Computed values

crystal; space group; theory; result
Li2Pd5Sn; I4/mmm; r2SCAN; "unscreened plasma energy of free electrons 3.83 eV; least unscreened plasma energy over polarisations 3.62 eV; plasmonic quality −ε1/ε2 at 633 nm 0.19; sunlight absorbed by an opaque piece 38 %; daylight through a 10 nm film 27 %; width of hyperbolic range 0.00 eV"
monoclinic Ba₃IrC₄; No. 12; r2SCAN; "unscreened plasma energy of free electrons 2.44 eV; least unscreened plasma energy over polarisations 1.95 eV; lowest plasmon 0.95 eV; width of clear window above plasmon 0.09 eV; sunlight absorbed by an opaque piece 67 %"
tetragonal MgZr₂Ni₉; No. 123; r2SCAN; "unscreened plasma energy of free electrons 2.99 eV; least unscreened plasma energy over polarisations 2.56 eV; lowest plasmon 14.71 eV; plasmonic quality −ε1/ε2 at 633 nm 0.16; sunlight absorbed by an opaque piece 39 %; daylight through a 10 nm film 14 %"
La2PBr2; P-3m1; r²SCAN+rVV10; "unscreened plasma energy of free electrons 2.87 eV; least unscreened plasma energy over polarisations 0.47 eV; lowest plasmon 1.41 eV; interband onset 1.75 eV; width of clear window above plasmon 0.34 eV; sunlight absorbed by an opaque piece 69 %"
Pd5Pt4Au; P4/mmm; r2SCAN; "unscreened plasma energy of free electrons 6.12 eV; least unscreened plasma energy over polarisations 5.21 eV; plasmonic quality −ε1/ε2 at 633 nm 1.0; sunlight absorbed by an opaque piece 23 %; daylight through a 10 nm film 21 %; width of hyperbolic range 0.00 eV"
orthorhombic YSc₃As₄; No. 65; r2SCAN; "unscreened plasma energy of free electrons 2.33 eV; lowest plasmon 0.60 eV; width of clear window above plasmon 0.00 eV; sunlight absorbed by an opaque piece 59 %; daylight through a 10 nm film 33 %; width of hyperbolic range 0.00 eV"
tetragonal Ca₅Sb₃O; No. 140; r²SCAN+rVV10; "unscreened plasma energy of free electrons 2.21 eV; least unscreened plasma energy over polarisations 0.20 eV; lowest plasmon 0.88 eV; width of clear window above plasmon 0.13 eV; sunlight absorbed by an opaque piece 69 %; daylight through a 10 nm film 63 %"
orthorhombic Y₃RuRh₂; No. 65; r2SCAN; "unscreened plasma energy of free electrons 4.96 eV; least unscreened plasma energy over polarisations 4.89 eV; lowest plasmon 11.43 eV; plasmonic quality −ε1/ε2 at 633 nm 0.31; sunlight absorbed by an opaque piece 41 %; daylight through a 10 nm film 40 %"
BaSr3Au4; Im-3m; r2SCAN; "unscreened plasma energy of free electrons 5.27 eV; lowest plasmon 9.60 eV; plasmonic quality −ε1/ε2 at 633 nm 0.54; sunlight absorbed by an opaque piece 40 %; daylight through a 10 nm film 62 %; mean interband ε2 from 800 to 2500 nm 10"
TaFeIrAl; F-43m; r2SCAN; "unscreened plasma energy of free electrons 2.75 eV; lowest plasmon 19.52 eV; sunlight absorbed by an opaque piece 51 %; daylight through a 10 nm film 24 %; mean interband ε2 from 800 to 2500 nm 24"
Zr2Ru5ZnSi2; P4/mbm; r2SCAN; "unscreened plasma energy of free electrons 2.77 eV; least unscreened plasma energy over polarisations 2.10 eV; lowest plasmon 20.68 eV; sunlight absorbed by an opaque piece 48 %; daylight through a 10 nm film 19 %; width of hyperbolic range 0.00 eV"
NbV2Ru3; P4/mmm; r2SCAN; "unscreened plasma energy of free electrons 4.35 eV; least unscreened plasma energy over polarisations 2.32 eV; lowest plasmon 10.63 eV; sunlight absorbed by an opaque piece 36 %; daylight through a 10 nm film 9 %; width of hyperbolic range 0.00 eV"
BaPd3In5; Cmcm; r2SCAN; "unscreened plasma energy of free electrons 3.94 eV; least unscreened plasma energy over polarisations 3.12 eV; lowest plasmon 10.99 eV; plasmonic quality −ε1/ε2 at 633 nm 0.75; sunlight absorbed by an opaque piece 34 %; daylight through a 10 nm film 38 %"
orthorhombic La₃Pd₃Pt; No. 44; r2SCAN; "unscreened plasma energy of free electrons 3.14 eV; lowest plasmon 10.23 eV; sunlight absorbed by an opaque piece 48 %; daylight through a 10 nm film 26 %; width of hyperbolic range 0.00 eV; mean interband ε2 from 800 to 2500 nm 25"
hexagonal Y₃RhAu₂In₃; No. 189; r2SCAN; "unscreened plasma energy of free electrons 3.74 eV; least unscreened plasma energy over polarisations 2.79 eV; lowest plasmon 12.96 eV; sunlight absorbed by an opaque piece 47 %; daylight through a 10 nm film 25 %; width of hyperbolic range 0.00 eV"
monoclinic TaNi₂Te₂Se; No. 11; r²SCAN+rVV10; "unscreened plasma energy of free electrons 1.79 eV; least unscreened plasma energy over polarisations 1.08 eV; lowest plasmon 18.65 eV; sunlight absorbed by an opaque piece 60 %; daylight through a 10 nm film 33 %; width of hyperbolic range 0.00 eV"
orthorhombic HfNbAl; No. 74; r2SCAN; "unscreened plasma energy of free electrons 3.90 eV; least unscreened plasma energy over polarisations 3.68 eV; lowest plasmon 18.16 eV; plasmonic quality −ε1/ε2 at 633 nm 0.08; sunlight absorbed by an opaque piece 39 %; daylight through a 10 nm film 20 %"
orthorhombic TaFeRuPt; No. 47; r2SCAN; "unscreened plasma energy of free electrons 4.71 eV; least unscreened plasma energy over polarisations 4.51 eV; lowest plasmon 14.00 eV; sunlight absorbed by an opaque piece 42 %; daylight through a 10 nm film 11 %; width of hyperbolic range 0.00 eV"
monoclinic La₆Ru₂Pd; No. 12; r2SCAN; "unscreened plasma energy of free electrons 3.37 eV; least unscreened plasma energy over polarisations 2.80 eV; lowest plasmon 10.52 eV; sunlight absorbed by an opaque piece 45 %; daylight through a 10 nm film 23 %; width of hyperbolic range 0.00 eV"
tetragonal La₂Cu₃GaSn₄; No. 115; r2SCAN; "unscreened plasma energy of free electrons 3.07 eV; least unscreened plasma energy over polarisations 1.52 eV; lowest plasmon 13.18 eV; plasmonic quality −ε1/ε2 at 633 nm 0.08; sunlight absorbed by an opaque piece 39 %; daylight through a 10 nm film 20 %"
hexagonal Hf₂Ta₂Al₃; No. 191; r2SCAN; "unscreened plasma energy of free electrons 3.34 eV; least unscreened plasma energy over polarisations 2.77 eV; lowest plasmon 18.71 eV; plasmonic quality −ε1/ε2 at 633 nm 0.14; sunlight absorbed by an opaque piece 38 %; daylight through a 10 nm film 16 %"
RuPdAl2; P4/mmm; r2SCAN; "unscreened plasma energy of free electrons 4.97 eV; lowest plasmon 19.59 eV; sunlight absorbed by an opaque piece 47 %; daylight through a 10 nm film 29 %; width of hyperbolic range 0.00 eV; mean interband ε2 from 800 to 2500 nm 15"
cubic Y₆Pt₁₃Al₄; No. 229; r2SCAN; "unscreened plasma energy of free electrons 2.83 eV; lowest plasmon 12.59 eV; plasmonic quality −ε1/ε2 at 633 nm 0.22; sunlight absorbed by an opaque piece 44 %; daylight through a 10 nm film 31 %; mean interband ε2 from 800 to 2500 nm 39"
Mo3Al2GeSi3; C2; r2SCAN; "unscreened plasma energy of free electrons 2.68 eV; least unscreened plasma energy over polarisations 2.15 eV; lowest plasmon 20.75 eV; sunlight absorbed by an opaque piece 54 %; daylight through a 10 nm film 22 %; width of hyperbolic range 0.00 eV"
orthorhombic Nb₅Rh₆Cu; No. 71; r2SCAN; "unscreened plasma energy of free electrons 3.27 eV; least unscreened plasma energy over polarisations 2.65 eV; lowest plasmon 12.14 eV; plasmonic quality −ε1/ε2 at 633 nm 0.03; sunlight absorbed by an opaque piece 35 %; daylight through a 10 nm film 14 %"
orthorhombic TiRhIr₄; No. 65; r2SCAN; "unscreened plasma energy of free electrons 5.52 eV; least unscreened plasma energy over polarisations 4.06 eV; plasmonic quality −ε1/ε2 at 633 nm 0.14; sunlight absorbed by an opaque piece 30 %; daylight through a 10 nm film 9 %; width of hyperbolic range 0.00 eV"
orthorhombic CaPdGa₂; No. 63; r2SCAN; "unscreened plasma energy of free electrons 5.32 eV; least unscreened plasma energy over polarisations 4.60 eV; lowest plasmon 13.00 eV; plasmonic quality −ε1/ε2 at 633 nm 0.34; sunlight absorbed by an opaque piece 37 %; daylight through a 10 nm film 31 %"
tetragonal Ca₂Au₄Al₃Ge; No. 115; r2SCAN; "unscreened plasma energy of free electrons 5.14 eV; least unscreened plasma energy over polarisations 2.42 eV; lowest plasmon 11.61 eV; plasmonic quality −ε1/ε2 at 633 nm 1.2; sunlight absorbed by an opaque piece 28 %; daylight through a 10 nm film 31 %"
rhombohedral La₃Ni₇Cu₂; No. 166; r2SCAN; "unscreened plasma energy of free electrons 2.90 eV; least unscreened plasma energy over polarisations 2.50 eV; lowest plasmon 10.05 eV; plasmonic quality −ε1/ε2 at 633 nm 0.11; sunlight absorbed by an opaque piece 40 %; daylight through a 10 nm film 21 %"
rhombohedral LaCu₂Si; No. 166; r2SCAN; "unscreened plasma energy of free electrons 4.94 eV; least unscreened plasma energy over polarisations 3.47 eV; lowest plasmon 12.78 eV; plasmonic quality −ε1/ε2 at 633 nm 0.03; sunlight absorbed by an opaque piece 42 %; daylight through a 10 nm film 31 %"
monoclinic CaMg₃Zn; No. 11; r2SCAN; "unscreened plasma energy of free electrons 4.89 eV; least unscreened plasma energy over polarisations 4.05 eV; lowest plasmon 10.87 eV; plasmonic quality −ε1/ε2 at 633 nm 1.1; sunlight absorbed by an opaque piece 22 %; daylight through a 10 nm film 27 %"
tetragonal TmRu₂Si₂; No. 139; r2SCAN; "unscreened plasma energy of free electrons 4.69 eV; least unscreened plasma energy over polarisations 4.29 eV; lowest plasmon 18.45 eV; sunlight absorbed by an opaque piece 48 %; daylight through a 10 nm film 30 %; width of hyperbolic range 0.00 eV"